Simulation summary

Within r²SCAN+rVV10, IGZO glass (In:Ga:Zn = 57:33:10) (remark: a learned potential made the glass) is found to have a harmonic heat capacity (500 K) of 0.467 J/(g K) and a harmonic heat capacity (600 K) of 0.481 J/(g K).
Within r²SCAN+rVV10, Si0.822N0.178:H glass (27 at.% H, ρ = 1.966 g/cm³) (remark: a learned potential made the glass) is found to have a harmonic heat capacity (100 K) of 0.307 J/(g K), a harmonic heat capacity (150 K) of 0.486 J/(g K), a harmonic heat capacity (200 K) of 0.633 J/(g K), a harmonic heat capacity (250 K) of 0.747 J/(g K), a harmonic heat capacity (300 K) of 0.835 J/(g K) and a harmonic heat capacity (400 K) of 0.957 J/(g K).
IZO glass (In:Zn = 88:12) was studied in r²SCAN+rVV10 (remark: a learned potential made the glass), where its harmonic heat capacity (500 K) equals 0.423 J/(g K) and its harmonic heat capacity (600 K) equals 0.434 J/(g K).
amorphous Si70C17B13 at 2.531 g/cm³ was studied in r²SCAN+rVV10 (remark: a learned potential made the glass), where its harmonic heat capacity (500 K) equals 0.937 J/(g K) and its harmonic heat capacity (600 K) equals 0.975 J/(g K).
Within DFT-r2SCAN, non-crystalline cobalt-hafnium-molybdenum-boron (73 at.% Co, 13 at.% Hf, 8 at.% Mo and 6 at.% B) (remark: a learned potential made the glass) is found to have a harmonic heat capacity (100 K) of 0.190 J/(g K), a harmonic heat capacity (150 K) of 0.249 J/(g K), a harmonic heat capacity (200 K) of 0.279 J/(g K), a harmonic heat capacity (250 K) of 0.296 J/(g K), a harmonic heat capacity (300 K) of 0.307 J/(g K) and a harmonic heat capacity (400 K) of 0.318 J/(g K).
Within r²SCAN+rVV10, Al18.5Si18.5O59.2N3.8 glass (remark: a learned potential made the glass) is found to have a harmonic heat capacity (100 K) of 0.241 J/(g K), a harmonic heat capacity (150 K) of 0.403 J/(g K), a harmonic heat capacity (200 K) of 0.543 J/(g K), a harmonic heat capacity (250 K) of 0.660 J/(g K), a harmonic heat capacity (300 K) of 0.757 J/(g K) and a harmonic heat capacity (400 K) of 0.898 J/(g K).
amorphous Si21Te79 was studied in r²SCAN+rVV10 (remark: a learned potential made the glass), where its harmonic heat capacity (500 K) equals 0.229 J/(g K) and its harmonic heat capacity (600 K) equals 0.230 J/(g K).
Within DFT-r2SCAN, iron-boron-phosphorus glass (56 at.% Fe, 20 at.% B and 24 at.% P) (remark: a learned potential made the glass) is found to have a harmonic heat capacity (100 K) of 0.236 J/(g K), a harmonic heat capacity (150 K) of 0.350 J/(g K), a harmonic heat capacity (200 K) of 0.425 J/(g K), a harmonic heat capacity (250 K) of 0.474 J/(g K), a harmonic heat capacity (300 K) of 0.507 J/(g K) and a harmonic heat capacity (400 K) of 0.546 J/(g K).
Within DFT-r2SCAN, non-crystalline zirconium-tungsten-silicon (67 at.% Zr, 21 at.% W and 12 at.% Si) (remark: a learned potential made the glass) is found to have a harmonic heat capacity (500 K) of 0.237 J/(g K) and a harmonic heat capacity (600 K) of 0.239 J/(g K).
Within r²SCAN+rVV10, Si25.7Al11O53.8N9.5 glass (remark: a learned potential made the glass) is found to have a harmonic heat capacity (100 K) of 0.237 J/(g K), a harmonic heat capacity (150 K) of 0.395 J/(g K), a harmonic heat capacity (200 K) of 0.531 J/(g K), a harmonic heat capacity (250 K) of 0.646 J/(g K), a harmonic heat capacity (300 K) of 0.742 J/(g K) and a harmonic heat capacity (400 K) of 0.885 J/(g K).
Within DFT-r2SCAN, amorphous Fe66B34 (remark: a learned potential made the glass) is found to have a harmonic heat capacity (500 K) of 0.566 J/(g K) and a harmonic heat capacity (600 K) of 0.580 J/(g K).
Within r²SCAN+rVV10, Si29.5Ca13.2O27.5N29.8 glass (remark: a learned potential made the glass) is found to have a harmonic heat capacity (100 K) of 0.241 J/(g K), a harmonic heat capacity (150 K) of 0.391 J/(g K), a harmonic heat capacity (200 K) of 0.517 J/(g K), a harmonic heat capacity (250 K) of 0.621 J/(g K), a harmonic heat capacity (300 K) of 0.706 J/(g K) and a harmonic heat capacity (400 K) of 0.831 J/(g K).
Ta-Bi-Al-Nb-O glass (cation ratio Ta:Bi:Al:Nb = 50:30:12:8) was studied in r²SCAN+rVV10 (remark: a learned potential made the glass), where its harmonic heat capacity (100 K) equals 0.135 J/(g K), its harmonic heat capacity (150 K) equals 0.192 J/(g K), its harmonic heat capacity (200 K) equals 0.236 J/(g K), its harmonic heat capacity (250 K) equals 0.269 J/(g K), its harmonic heat capacity (300 K) equals 0.294 J/(g K) and its harmonic heat capacity (400 K) equals 0.326 J/(g K).
amorphous Si oxynitride with 42% N was studied in r²SCAN+rVV10 (remark: a learned potential made the glass; the cells have voids), where its harmonic heat capacity (500 K) equals 0.963 J/(g K) and its harmonic heat capacity (600 K) equals 1.03 J/(g K).
silicon-antimony-sulfur glass (18 at.% Si, 21 at.% Sb and 61 at.% S) was studied in r²SCAN+rVV10 (remark: a learned potential made the glass), where its harmonic heat capacity (500 K) equals 0.470 J/(g K) and its harmonic heat capacity (600 K) equals 0.478 J/(g K).
Mg-doped In2O3 glass (10 cation % Mg) was studied in r²SCAN+rVV10 (remark: a learned potential made the glass), where its harmonic heat capacity (500 K) equals 0.433 J/(g K) and its harmonic heat capacity (600 K) equals 0.444 J/(g K).
Within r²SCAN+rVV10, Sr-doped SiO2 glass (10 cation % Sr) (remark: a learned potential made the glass) is found to have a harmonic heat capacity (500 K) of 0.886 J/(g K) and a harmonic heat capacity (600 K) of 0.943 J/(g K).
Zr-Ta-La-O glass (cation ratio Zr:Ta:La = 63:20:17) was studied in r²SCAN+rVV10 (remark: a learned potential made the glass), where its harmonic heat capacity (100 K) equals 0.159 J/(g K), its harmonic heat capacity (150 K) equals 0.241 J/(g K), its harmonic heat capacity (200 K) equals 0.305 J/(g K), its harmonic heat capacity (250 K) equals 0.351 J/(g K), its harmonic heat capacity (300 K) equals 0.385 J/(g K) and its harmonic heat capacity (400 K) equals 0.428 J/(g K).
non-crystalline cobalt-boron (71 at.% Co and 29 at.% B) was studied in DFT-r2SCAN (remark: a learned potential made the glass), where its harmonic heat capacity (500 K) equals 0.515 J/(g K) and its harmonic heat capacity (600 K) equals 0.526 J/(g K).
Within r²SCAN+rVV10, amorphous Ta52Ga26Bi22 oxide (remark: a learned potential made the glass) is found to have a harmonic heat capacity (100 K) of 0.139 J/(g K), a harmonic heat capacity (150 K) of 0.197 J/(g K), a harmonic heat capacity (200 K) of 0.241 J/(g K), a harmonic heat capacity (250 K) of 0.274 J/(g K), a harmonic heat capacity (300 K) of 0.299 J/(g K) and a harmonic heat capacity (400 K) of 0.332 J/(g K).
amorphous C44Si36H20 at 2.317 g/cm³ was studied in r²SCAN+rVV10 (remark: a learned potential made the glass), where its harmonic heat capacity (100 K) equals 0.173 J/(g K), its harmonic heat capacity (150 K) equals 0.350 J/(g K), its harmonic heat capacity (200 K) equals 0.526 J/(g K), its harmonic heat capacity (250 K) equals 0.684 J/(g K), its harmonic heat capacity (300 K) equals 0.820 J/(g K) and its harmonic heat capacity (400 K) equals 1.02 J/(g K).
Pb-Te-O glass (cation ratio Pb:Te = 48:52) was studied in r²SCAN+rVV10 (remark: a learned potential made the glass), where its harmonic heat capacity (100 K) equals 0.161 J/(g K), its harmonic heat capacity (150 K) equals 0.204 J/(g K), its harmonic heat capacity (200 K) equals 0.235 J/(g K), its harmonic heat capacity (250 K) equals 0.257 J/(g K), its harmonic heat capacity (300 K) equals 0.273 J/(g K) and its harmonic heat capacity (400 K) equals 0.294 J/(g K).
Within r²SCAN+rVV10, Si30.8B11.4O15.6N42.2 glass (remark: a learned potential made the glass) is found to have a harmonic heat capacity (100 K) of 0.179 J/(g K), a harmonic heat capacity (150 K) of 0.332 J/(g K), a harmonic heat capacity (200 K) of 0.477 J/(g K), a harmonic heat capacity (250 K) of 0.607 J/(g K), a harmonic heat capacity (300 K) of 0.720 J/(g K) and a harmonic heat capacity (400 K) of 0.896 J/(g K).
Within r²SCAN+rVV10, Al-Si-La-O glass (cation ratio Al:Si:La = 56:30:14) (remark: a learned potential made the glass) is found to have a harmonic heat capacity (500 K) of 0.789 J/(g K) and a harmonic heat capacity (600 K) of 0.831 J/(g K).